r2SCAN+rVV10 predicts that CoRu2Cu [P4/mmm, tetragonal] has a cell volume V of 49.32 Å³ and a number of atoms in the cell of 4.
LDA predicts that CaInAlSe4 [I-4] (remark: doubtful: it relaxed to a cell whose proportions differ from the given one's by over 8%) has a unit-cell volume (Z = 2) of 365.7 Å³.
PBEsol predicts that Mo8N5 [P-4m2, tetragonal] has a conventional cell volume (13 atoms) of 146.4 Å³.
HSE06 predicts that V2GaC [R-3m, rhombohedral] has a unit-cell volume (hexagonal axes, 12 atoms) of 140.7 Å³.
HSE06 predicts that CaB2C6 [Fmm2, orthorhombic] has a conventional cell volume (36 atoms) of 410.0 Å³.
r2SCAN+D4 predicts that B2H5Cl [P21, monoclinic] has a conventional cell volume (16 atoms) of 203.8 Å³ and a volume per atom of 12.74 Å³.
rev-vdW-DF2 predicts that ZnGeN2 [P-6m2] has a conventional cell volume of 52.19 Å³ and a number of formula units Z of 1.
PBEsol predicts that hcp La has a cell volume V of 69.51 Å³ and a number of atoms in the cell of 2.
r2SCAN+rVV10 predicts that V4ReMo3 [Fmmm, orthorhombic] has a unit cell volume (32 atoms) of 453.2 Å³.
r2SCAN predicts that LuNb2B4 [Immm, orthorhombic] has a unit cell volume of 156.8 Å³ and a number of atoms in the cell of 14.
rev-vdW-DF2 predicts that WMoO6 [Pm, monoclinic] has a unit cell volume of 101.8 Å³ and a number of formula units Z of 1.
PET-MAD-S 1.6 (machine-learned potential) gives RbClF6 [R-3, rhombohedral] a unit cell volume (hexagonal axes, 24 atoms) of 362.5 Å³.
HSE06 gives TaPt2 [Immm, orthorhombic] a unit-cell volume (6 atoms) of 94.13 Å³.
r2SCAN+U+rVV10 gives NaFeI4 [I-4, tetragonal] a cell volume V of 509.6 Å³, a number of atoms in the cell of 12 and a volume per atom of 42.47 Å³.
BLYP predicts that PtRh [R-3m, rhombohedral] has a cell volume (hexagonal axes) of 94.86 Å³ and a number of atoms in the cell of 6.
HSE06 gives KCl3 [R-3m] a unit cell volume (hexagonal axes) of 479.0 Å³ and a number of atoms in the cell of 12.